Calculated properties

Ni3Ga2GeSi3(021) [Pmmn], without spin polarization
functional: r²SCAN
work function Φ: 4.80 eV

NiCuIn4, (101) film, ~7 Å thick ({111} of the parent cubic lattice), outermost In replaced by Au
functional: r²SCAN
work function Φ: 4.80 eV

Mn2CoGe(001) [Imm2], terminated by MnGe over MnCo
functional: r²SCAN
work function Φ: 4.00 eV

ScTi5N6(10-1) [C2/m]
functional: r²SCAN
work function Φ: 2.58 eV

Nb4W3Mo2(10-10) [P-3m1], 11.7 Å slab
functional: PBEsol
work function Φ: 4.03 eV

U3Si2C2(101) [I4/mmm], terminated by Si over C
functional: r²SCAN
work function Φ: 3.38 eV

CuGe2As3(011) [Imm2], terminated by half a layer of Cu over As
functional: r²SCAN
work function Φ: 4.77 eV

HfTiZnN(150) [Cmcm]
functional: r²SCAN
work function Φ: 3.67 eV

Cu3AsSe4(110) [Pmn21], 10.1 Å slab
functional: HSE06
work function Φ: 5.84 eV

Mn2GeC(0001) [P63/mmc], terminated by Mn over C
functional: r²SCAN
work function Φ: 4.20 eV

LaNiAu2(001) [Cmcm], 15.0 Å slab
functional: PBEsol
work function Φ: 4.45 eV

V6Mo [R-3], (41-50) surface
functional: r²SCAN
work function Φ: 4.17 eV

Ti3BeO(130) [Cmcm]
functional: r²SCAN
work function Φ: 3.85 eV

Ti2Ni2Ir2ZnAl [P-4m2], (100) surface, ending in TiNiIrAl over TiNiIrZn
functional: r²SCAN
work function Φ: 4.50 eV

TaOsSb, (110) film, thickness ≈ 13 Å, indices referred to the ordered cell, As substituted for the outermost Sb
functional: BLYP
work function Φ: 3.64 eV

CrTc2C2(10-13) [P63/mmc], without spin polarization
functional: PBEsol
work function Φ: 4.75 eV